Task: estimate the r2SCAN result for Ti3CrNi12 in P4/mmm.
Answer: ρλ along the worst axis 71.3 ×10⁻¹⁶ Ω m² and spin polarization of the current -24 %

Task: estimate the r²SCAN + SOC result for n-type conduction in copper zinc silicon selenide (Cu2ZnSiSe4) in I-4.
Answer: maximum power factor per unit relaxation time (PF/τ) at 300 K 3.3 ×10¹⁰ W/(m K² s), maximum power factor per unit relaxation time (PF/τ) at 600 K 11 ×10¹⁰ W/(m K² s) and maximum power factor per unit relaxation time (PF/τ) at 900 K 24 ×10¹⁰ W/(m K² s)